| formula | space group | theory | result |
|---|---|---|---|
| SbAsS₂F₂ | No. 31 | r²SCAN+D3(BJ) | cell volume 210.8 Å³; number of atoms in the cell 12 |
| ordered K₂.₅Na₀.₅OCl | No. 38 | r²SCAN+rVV10 | unit-cell volume 488.8 Å³; number of atoms in the cell 20; volume per atom 24.44 Å³ |
| Zn₁₄Ta₁₃S₁₅ | No. 115 | r2SCAN meta-GGA | unit cell volume (Z = 1) 777.4 Å³ |
| β-silicon nitride | - | PBE+D3(BJ) | conventional cell volume 146.4 Å³; number of atoms in the cell 14 |
| RbICl₆ | No. 166 | PET-MAD-S 1.6+D3(BJ) (machine-learned potential) | unit cell volume (hexagonal axes, 24 atoms) 718.9 Å³; volume per atom 29.95 Å³ |
| Rh₂AgGe | No. 221 | r2SCAN meta-GGA | conventional cell volume 234.0 Å³; number of atoms in the cell 16 |
| ordered Mg₀.₇₅Zn₀.₂₅O | No. 8 | HSE06 hybrid DFT | cell volume V (16 atoms) 189.3 Å³ |
| Rb₂AgPuCl₆ | No. 87 | r²SCAN+rVV10 | conventional cell volume (20 atoms) 592.0 Å³ |
| Ti₂NF₂Cl | No. 47 | DFT (PBEsol) | unit cell volume 79.18 Å³; number of atoms in the cell 6; volume per atom 13.20 Å³ |
| ZrTe₄ | No. 124 | PET-OMAD-S (machine-learned potential) | unit cell volume (10 atoms) 307.1 Å³; volume per atom 30.71 Å³ |
| Ga3AsSb2 | P3m1 | r²SCAN+SOC | unit cell volume (6 atoms) 160.9 Å³ |
| RbSr₃ZnPAs₂ | No. 25 | HSE06 hybrid DFT | cell volume V (Z = 1) 292.1 Å³ |